First-principles data

We ran HSE on the (110) surface of half-Heusler YNiBi (F-43m) (ending in YNiBi over YNiBi, from the bulk band edges) and found that its surface ionization energy is 3.6 eV. When the (210) facet of rocksalt lead selenide (#225) (terminated by PbSe over PbSe, from the bulk band edges) is calculated with r2SCAN+rVV10, the surface ionization energy is 4.5 eV. When the (110) facet of ZnBe3Se4 (#215) (terminated by Se over 2 Be, from the bulk band edges) is calculated with HSE, the surface ionization energy is 6.5 eV. We ran r2SCAN+U on the (01-2) facet of Sr2CoWO6 (strontium cobalt tungstate) (#2) (terminated by O over O, from the bulk band edges) and found that its surface ionization energy is 5.9 eV.